[r²SCAN] ZnPt6Fe5 in C2/m: E_above_hull = 12 meV per atom, atomization energy per atom = 5.28 eV/atom, DOS(EF) = 0.41 per eV per atom, bare electronic specific heat coefficient γ = 11.5 mJ/(mol K²), calculated density = 14.98 g/cm3, formation energy with SOC = -0.359 eV/atom
[r²SCAN] PdZrHf in P4/nmm: E_above_hull = 1 meV per atom, atomization energy per atom = 5.89 eV/atom, DOS(EF) = 0.60 per eV per atom, bare electronic specific heat coefficient γ = 4.26 mJ/(mol K²), calculated density = 10.61 g/cm3, formation energy with SOC = -0.502 eV/atom
[r²SCAN] ordered Ba0.5Ca0.5ZnIn in P-3m1: E_above_hull = 15 meV per atom, atomization energy per atom = 2.45 eV/atom, DOS(EF) = 0.36 per eV per atom, bare electronic specific heat coefficient γ = 2.55 mJ/(mol K²), calculated density = 5.45 g/cm3
[r²SCAN] Ti2CN in P4/mmm: constant-pressure heat capacity at 300 K = 72.8 J/(mol K), specific heat (300 K) = 0.598 J/(g K), electronic specific heat Cel = 0.8 J/(mol K)
[r²SCAN] Cr2LuSi2 in I4/mmm: E_above_hull = 0.0 meV per atom, atomization energy per atom = 4.65 eV/atom, DOS(EF) = 0.43 per eV per atom, bare electronic specific heat coefficient γ = 5.00 mJ/(mol K²), calculated density = 6.85 g/cm3
[PBEsol+DMFT] ZrRhAl5 in P4/mmm, -2.4% biaxial strain in the (100) plane: Sommerfeld constant = 5.404 mJ/(mol K²)
[PBEsol+DMFT] Al6NbTi in Cmme: Sommerfeld constant = 6.624 mJ/(mol K²)
[r²SCAN] Co6YbGe6 in P6/mmm: E_above_hull = 62 meV per atom, atomization energy per atom = 4.31 eV/atom, DOS(EF) = 0.50 per eV per atom, bare electronic specific heat coefficient γ = 15.5 mJ/(mol K²), calculated density = 9.18 g/cm3, formation energy with SOC = -0.188 eV/atom
[r²SCAN] Re2Cd2O7 in Fd-3m: E_above_hull = 0.0 meV per atom, atomization energy per atom = 4.92 eV/atom, DOS(EF) = 0.23 per eV per atom, bare electronic specific heat coefficient γ = 5.9 mJ/(mol K²), calculated density = 8.79 g/cm3, formation energy with SOC = -1.541 eV/atom [observed: Sommerfeld coefficient = 25 mJ/(mol K²) (pyrochlore), density = 8.82 g/cm³ (pyrochlore, single crystal, pycnometry)]
[r²SCAN] Pt3Sn4 in R-3m: E_above_hull = 14 meV per atom, atomization energy per atom = 4.82 eV/atom, DOS(EF) = 0.31 per eV per atom, bare electronic specific heat coefficient γ = 5.11 mJ/(mol K²), calculated density = 11.83 g/cm3, formation energy with SOC = -0.496 eV/atom
[r²SCAN] RhIrB in P21/m: E_above_hull = 17 meV per atom, atomization energy per atom = 6.53 eV/atom, DOS(EF) = 0.57 per eV per atom, bare electronic specific heat coefficient γ = 4.02 mJ/(mol K²), calculated density = 14.35 g/cm3, formation energy with SOC = -0.265 eV/atom
[r2SCAN+U] FeSr3Sb2O9 in C2/m: E_above_hull = 57 meV per atom, DOS(EF) = 0.06 per eV per atom, bare electronic specific heat coefficient γ = 2.0 mJ/(mol K²), calculated density = 6.01 g/cm3, formation energy with SOC = -2.384 eV/atom